Computed values

1. orthorhombic VMg2O3(001) surface (space group Immm), on: cation: r2SCAN+U adsorption energy E_ads of CO on a surface metal or metalloid cation -1.27 eV, adsorption energy E_ads of H2O on a surface metal or metalloid cation -0.71 eV, adsorption energy difference (CO minus H2O) at a metal or metalloid cation site -0.56 eV